Calculated properties

Calculations on CoCr2Se4 (Fd-3m) with r²SCAN yield an EFG V_zz (Co) of 0.00 ×10²¹ V/m², an EFG V_zz (Cr) of -0.73 ×10²¹ V/m², an asymmetry parameter of the electric field gradient at Cr of 0.00, an unsigned quadrupole coupling constant (QCC) of Cr of 2.66 MHz, a highest NQR transition frequency for Cr of 1.33 MHz and an EFG V_zz (Se) of 3.88 ×10²¹ V/m².